DFT results

rubidium strontium yttrium chloride (RbSrYCl6) (space group P-31c, no. 163) was studied in r2SCAN+rVV10 shifted to the HSE06 gap, where its long-wavelength refractive index equals 1.61, its high-frequency dielectric constant ε∞ equals 2.59, its index of refraction at 589 nm equals 1.63, its birefringence in the long-wavelength limit equals 0.016, its Δn(589 nm) equals 0.017 and its Vd equals 45.

Within r2SCAN meta-GGA, the Mg-Ag-Al compound MgAg4Al (space group Amm2, no. 38) is found to have a B0 of 94 GPa.